Calculated properties

r2SCAN run on Ra2Pd2Cd (Immm, orthorhombic) finished: total magnetization = 0.00 μB per formula unit
r2SCAN run on Ba3MgO4 (R-3c) finished: total magnetization = 0.00 μB per formula unit